Simulation summary

formula & symmetry & theory & result \\
\hline
Eu2MgTaO6 & P21/c & r²SCAN & site-projected magnetic moment of Eu 6.34 μ_B \\
Ni5Pt4Cu4 & I4/m & r²SCAN & site-projected magnetic moment of Pt 0.22 μ_B \\
CrNpMoO6 & P-31c & r2SCAN+U & site-projected magnetic moment of Cr 2.39 μ_B; site-projected magnetic moment of Np 1.41 μ_B; site-projected magnetic moment of Mo 1.73 μ_B; site-projected magnetic moment of O -0.06 μ_B \\
hexagonal CmNi2Pt3 & P6/mmm, no. 191 & r²SCAN & Cm magnetic moment 6.84 μ_B; site-projected magnetic moment of Ni -0.07 μ_B \\